Computed values

With r²SCAN, we obtain for orthorhombic BaCaCuGe3 [Fmmm] an abs. cross section per particle volume (small sphere in water, 400–700 nm) of 11 μm²/μm³ and an abs. cross section per particle volume (small sphere in water, 700–1350 nm) of 5.2 μm²/μm³. Calculations on monoclinic CaLa2ZrAs4 [P2/m] with r2SCAN+rVV10 yield an abs. cross section per particle volume (small sphere in water, 400–700 nm) of 13 μm²/μm³ and an abs. cross section per particle volume (small sphere in water, 700–1350 nm) of 5.2 μm²/μm³. Calculations on monoclinic Nb2Ga3Al4 [C2/m] with r²SCAN yield an abs. cross section per particle volume (small sphere in water, 400–700 nm) of 7.0 μm²/μm³ and an abs. cross section per particle volume (small sphere in water, 700–1350 nm) of 2.8 μm²/μm³. Calculations on Rh5Zn2GeB2 [P4/mbm] with r²SCAN yield an abs. cross section per particle volume (small sphere in water, 400–700 nm) of 15 μm²/μm³ and an abs. cross section per particle volume (small sphere in water, 700–1350 nm) of 5.3 μm²/μm³. Calculations on orthorhombic Sr2RhSi3 [Fmmm] with r²SCAN yield an abs. cross section per particle volume (small sphere in water, 400–700 nm) of 20 μm²/μm³ and an abs. cross section per particle volume (small sphere in water, 700–1350 nm) of 5.4 μm²/μm³. With r²SCAN, we obtain for tetragonal ScCoC2 [P4/nmm] an abs. cross section per particle volume (small sphere in water, 400–700 nm) of 16 μm²/μm³ and an abs. cross section per particle volume (small sphere in water, 700–1350 nm) of 4.6 μm²/μm³. With r²SCAN, we obtain for Ta5AlGe2 [I4/mcm] an abs. cross section per particle volume (small sphere in water, 400–700 nm) of 13 μm²/μm³ and an abs. cross section per particle volume (small sphere in water, 700–1350 nm) of 4.9 μm²/μm³. With r2SCAN+rVV10, we obtain for rhombohedral Sr2RhGe [R3m] an abs. cross section per particle volume (small sphere in water, 400–700 nm) of 41 μm²/μm³ and an abs. cross section per particle volume (small sphere in water, 700–1350 nm) of 6.6 μm²/μm³.